Calculated properties

NdZnPO [R-3m] / r²SCAN / highest phonon frequency: 533 cm-1 / highest longitudinal phonon frequency at gamma: 532 cm-1 / mean phonon frequency: 233 cm-1 / Debye temperature of the mean phonon frequency: 446 K / widest phonon gap: 21 cm-1 / zero point energy: 43.3 meV/atom
bismuth manganese oxide BiMnO5 [C2/c] / HSE / calculated band gap: 1.45 eV
cesium rubidium copper antimonide Cs4RbCuSb2 [R-3m], +2% uniaxial strain along [1-100] / GGA-PBEsol / energy relative to the unstrained cell: 0.310 meV/atom / uniaxial stress, positive in tension: 0.108 GPa
beta-MoGe2 [I4/mmm], +1.6% uniaxial strain along [001] / HSEsol / lowest optical phonon at the zone centre (negative if imaginary): 197.7 cm⁻¹
barium tin sulfide BaSn2S5 [Pccn] / r²SCAN+rVV10 / shear modulus: 20.9 GPa / Young's modulus: 53.4 GPa / Poisson ratio: 0.28 / density: 4.39 g/cm³ / hydrostatic bulk modulus: 37.4 GPa / universal anisotropy index: 1.0 [experiment: BaSn2S5 (orthorhombic): density = 4.407 g/cm³ (single crystal, X-ray diffraction)]
tantalum boride Ta3B4 [Immm] / WC / density of states within about 0.4 eV of the Fermi level: 0.271 states/eV per atom
Ti5PdPt2 intermetallic [P-4m2] / r²SCAN / resistivity times mean free path along worst axis: 28.0 ×10⁻¹⁶ Ω m²
Al4NP2As [Pmm2], +0.5% uniaxial strain along [001] / HSE / calculated band gap: 1.52 eV